Simulation summary

We ran PET-OMat-S (machine-learned potential) on Ba2AgSb (barium silver antimonide) (#160) and found that its shear modulus (Hill average) is 7.62 GPa, its Young's modulus (Hill average) is 19.82 GPa, its elastic constant C11 is 30.61 GPa, its elastic constant C12 is 13.88 GPa, its elastic constant C13 is 9.65 GPa and its elastic constant C33 is 23.27 GPa.
We ran PET-OMat-S (machine-learned potential) on Ge7 Pt1 Se1 Te7 (#8) and found that its shear modulus (Hill average) is 17.56 GPa, its Young's modulus (Hill average) is 43.35 GPa, its Poisson's ratio (Hill average) is 0.235, its longitudinal speed of sound in a polycrystal is 2.806 km/s, its transverse speed of sound in a polycrystal is 1.652 km/s and its elastic Debye temperature is 181.6 K.
We ran SevenNet-0 (machine-learned potential) on ScTi5Ru2Al4 intermetallic (#107) and found that its shear modulus (Hill average) is 22.12 GPa, its Young's modulus (Hill average) is 62.16 GPa, its highest zone-centre vibration of the computed cell is 259.0 cm⁻¹, its energy of mixing from Sc3RuAl2 and Ti3RuAl2 in the P4/mmm structure is -3.228 meV/atom, its Poisson's ratio (Hill average) is 0.405 and its longitudinal speed of sound in a polycrystal is 5.223 km/s.
We ran PET-MAD-S 1.6 (machine-learned potential) on Ag2 Al3 Cu1 Mo1 W1 (#99) ((1+1) SL) and found that its shear modulus (Hill average) is 53.37 GPa, its Young's modulus (Hill average) is 143.4 GPa, its elastic constant C11 is 203.0 GPa, its elastic constant C12 is 147.6 GPa, its elastic constant C13 is 109.8 GPa and its elastic constant C33 is 229.8 GPa.
When YInCu intermetallic (#107) is calculated with PET-OMAD-S (machine-learned potential), the shear modulus (Hill average) is 34.50 GPa, the Young's modulus (Hill average) is 88.77 GPa, the elastic constant C11 is 95.80 GPa, the elastic constant C12 is 50.43 GPa, the elastic constant C13 is 53.94 GPa and the elastic constant C33 is 119.8 GPa.